DFT results

At the r2SCAN meta-GGA level, GaZn8Cu2 (space group No. 12) shows an unscreened plasma energy of the conduction electrons of 6.42 eV, a minimum principal-axis bare plasma energy ħω_p,min of 6.18 eV, a lowest plasmon excitation energy of 12.89 eV, a plasmonic quality factor −ε1/ε2 at 633 nm of 0.51, a percentage of solar radiation absorbed by an opaque slab of 24 % and a visible light transmission (VLT) through a 10 nm film of 9 %.
At the r2SCAN meta-GGA level, Mo6W3V2Ta (space group No. 65) shows an unscreened plasma energy of the conduction electrons of 6.47 eV, a minimum principal-axis bare plasma energy ħω_p,min of 6.02 eV, a lowest plasmon excitation energy of 10.86 eV, a plasmonic quality factor −ε1/ε2 at 633 nm of 0.08, a percentage of solar radiation absorbed by an opaque slab of 34 % and a visible light transmission (VLT) through a 10 nm film of 16 %.
According to r2SCAN meta-GGA, Zn2Mg3Sr4 (space group No. 12) has an unscreened plasma energy of the conduction electrons of 3.28 eV, a minimum principal-axis bare plasma energy ħω_p,min of 2.47 eV, a lowest plasmon excitation energy of 9.20 eV, a plasmonic quality factor −ε1/ε2 at 633 nm of 1.2, a percentage of solar radiation absorbed by an opaque slab of 29 % and a visible light transmission (VLT) through a 10 nm film of 45 %.
At the r2SCAN meta-GGA level, Ir2BaGeP (space group No. 107) shows an unscreened plasma energy of the conduction electrons of 3.63 eV, a minimum principal-axis bare plasma energy ħω_p,min of 2.79 eV, a lowest plasmon excitation energy of 0.89 eV, a width of the transparency window above the plasmon of 0.00 eV, a percentage of solar radiation absorbed by an opaque slab of 56 % and a visible light transmission (VLT) through a 10 nm film of 31 %.